First-principles data

* Bi5Se8 in F-43m: r²SCAN+rVV10 lightness (L*) 67, CIE 1976 a* coordinate 4, CIE b* -8, chroma C* 9
* thulium iron antimonide (Tm$_{6}$FeSb$_{2}$) in P$\bar{6}$2m: r²SCAN+rVV10 lightness (L*) 71, CIE 1976 a* coordinate 0.00, CIE b* 3, chroma C* 3
* WMoRuRh intermetallic in Pmmm: DFT-r2SCAN lightness (L*) 84, CIE 1976 a* coordinate 1, CIE b* 1, chroma C* 2
* Pd4AuZn3 in P4/mmm: DFT-r2SCAN lightness (L*) 80, CIE 1976 a* coordinate 2, CIE b* 2, chroma C* 3
* Zr2Ni4ZnAl in P-3m1: DFT-r2SCAN lightness (L*) 73, CIE 1976 a* coordinate 0.00, CIE b* -2, chroma C* 2
* Ti$_{4}$Rh$_{3}$Ir intermetallic in P4/mmm: DFT-r2SCAN lightness (L*) 76, CIE 1976 a* coordinate 2, CIE b* 0.00, chroma C* 2
* scandium palladium gallium germanide (Sc$_{3}$PdGa$_{3}$Ge$_{2}$) in P$\bar{6}$2m: DFT-r2SCAN lightness (L*) 77, CIE 1976 a* coordinate 2, CIE b* -2, chroma C* 3
* Pt6InGa in P4/mmm: DFT-r2SCAN lightness (L*) 84, CIE 1976 a* coordinate -4, CIE b* 1, chroma C* 4
* Th2AlH4 in I4/mcm: DFT-r2SCAN lightness (L*) 81, CIE 1976 a* coordinate -2, CIE b* 6, chroma C* 6
* Hf$_{3}$Ni$_{2}$Rh intermetallic in Cmmm: DFT-r2SCAN lightness (L*) 72, CIE 1976 a* coordinate 1, CIE b* 5, chroma C* 5
* Nb$_{5}$Ru$_{6}$In intermetallic in P2/m: DFT-r2SCAN lightness (L*) 81, CIE 1976 a* coordinate 0.00, CIE b* -1, chroma C* 1
* Ti$_{2}$TeSe$_{3}$ in Pm: r²SCAN+rVV10 lightness (L*) 65, CIE 1976 a* coordinate 9, CIE b* 2, chroma C* 9
* MnRh$_{5}$In$_{4}$ intermetallic in P4/mmm: DFT-r2SCAN lightness (L*) 77, CIE 1976 a* coordinate 1, CIE b* 8, chroma C* 8
* Hf3AuC in Cmcm: DFT-r2SCAN lightness (L*) 76, CIE 1976 a* coordinate 0.00, CIE b* 11, chroma C* 11
* Ti$_{6}$IrPt intermetallic in Pm$\bar{3}$: DFT-r2SCAN lightness (L*) 83, CIE 1976 a* coordinate -2, CIE b* 11, chroma C* 11
* Sc$_{3}$AuGa$_{5}$ intermetallic in P$\bar{6}$2m: DFT-r2SCAN lightness (L*) 79, CIE 1976 a* coordinate 2, CIE b* -1, chroma C* 2